Computed values

1. MgBeC4 (Cmmm): RPA@r2SCAN (remark: doubtful: the cell and its end members may not have kept one structure) energy of mixing from MgC2 and BeC2 in the P42/mnm structure 1.028 meV/atom